Calculated properties

We ran r2SCAN+rVV10 on the (112) facet of tetragonal GaN₅O₁₄ (I4̄) (remark: perhaps lowered by a distortion) and found that its surface energy γ is 0.18 J m⁻².
When the (100) facet of tetragonal Mn-Co-Ni compound Mn₂CoNi (I4̄m2) (5.2 Å film) is calculated with MEAM (force field), the surface energy γ is 1.84 J m⁻².
We ran r2SCAN+rVV10 on the (010) facet of orthorhombic MgNa₂Br₂Cl₂ (Cmmm) and found that its surface energy γ is 0.29 J m⁻².
We ran r2SCAN+rVV10 on the (101̄1) facet of rhombohedral Ba₃NF₃ (R3̄) and found that its surface energy γ is 0.44 J m⁻².
When the (011̄) facet of triclinic calcium iron rhenium oxide (Ca₃Fe₂Re₂O₁₂) (P1) is calculated with r2SCAN, the surface energy γ is 0.91 J m⁻².
We ran r2SCAN on the (001) surface of Al3F11 (C2/m) (remark: may be polar) and found that its surface energy γ is 1.14 J m⁻².
When the (001) facet of tetragonal calcium nickel germanide (CaNi₅Ge₃) (P4/mbm) (top layer a half layer of Ca, then Ge) is calculated with r2SCAN, the surface energy γ is 1.25 J m⁻².
We ran r2SCAN on the (331) facet of cubic rhodium indium phosphide (RhInP) (F4̄3m) (remark: perhaps lowered by a distortion) and found that its surface energy γ is 0.25 J m⁻².
When the (211) surface of HoMoB4 (Pbam) is calculated with r2SCAN, the surface energy γ is 2.53 J m⁻².
When the (100) facet of triclinic SrBa₃Sb₂O₉ (P1̄) is calculated with r2SCAN, the surface energy γ is 1.00 J m⁻².
When the (100) surface of Sc5Te4 (I4/m) (ending in Te over Sc) is calculated with r2SCAN+rVV10, the surface energy γ is 0.68 J m⁻².
When the (101̄4) facet of rhombohedral calcium lanthanum zirconium oxide (CaLa₂ZrO₆) (R3̄) (top layer 2 O, then LaO) is calculated with r2SCAN, the surface energy γ is 0.97 J m⁻².